Calculated properties

Within r2SCAN+rVV10, CaGd2Po4 (P2/m) is found to have a distance to the convex hull of 15 meV/atom, an atomization energy per atom of 4.33 eV atom⁻¹, a mass density of 7.65 g/cm3 and a ΔE_f with SOC of -1.281 eV atom⁻¹.